Computed values

r²SCAN+rVV10 run on aluminum antimonide (110)/copper aluminum ditelluride (110) interface (remark: this method missed its lab check) finished: conduction band offset of the film with respect to the substrate = -0.21 eV